crystal; symmetry; functional; result
monoclinic Cs2TlCeSe4; P2/m; HSE; largest absolute integrated magnetization in any Ce atomic sphere 0.99 μ_B
trigonal LiGaUCl6; P-31c; HSE; largest absolute integrated magnetization in any U atomic sphere 1.88 μ_B